DFT-LDA predicts that YBi3S4Se2 (space group Pm) (remark: doubtful: it includes the strain energy of another functional's geometry) has a Bi<sub>2</sub>S<sub>2</sub>Se–Y<sub>2</sub>S<sub>2</sub>Se mixing energy (R-3m endmembers as reference) of 4.646 meV atom⁻¹.